Computed values

| Crystal | Symmetry | Functional | Result |
|---|---|---|---|
| Co6CuP4 | P-6m2 | DFT (r2SCAN) | volume of the unit cell 119.7 Å³; number of formula units Z 1 |
| Sr$_5$PtC$_2$S$_2$ | Cm | DFT (r2SCAN) | cell volume 563.6 Å³; number of atoms in the cell 20; volume per atom 28.18 Å³ |
| Ni$_2$CuAl | P4/mmm | r²SCAN+rVV10 | volume of the unit cell 44.42 Å³; number of atoms in the cell 4; volume per atom 11.10 Å³ |
| Al$_4$NP$_2$Sb | Pmm2 | PET-MAD-S 1.6 (machine-learned potential) | unit cell volume (Z = 1) 153.2 Å³; volume per atom 19.15 Å³ |